Calculated properties

Within r²SCAN, cubic ZrW2O8 in P2_13, no. 198 is found to have a vibrational entropy (50 K) of 33 J/(mol K), a vibrational entropy (100 K) of 86 J/(mol K), a vibrational entropy (200 K) of 182 J/(mol K), a vibrational entropy (298 K) of 257 J/(mol K), a vibrational entropy (600 K) of 417 J/(mol K) and a vibrational entropy (1000 K) of 548 J/(mol K). Measurements on ZrW2O8 (P213) find a standard entropy of 253 J/(mol K) (298 K).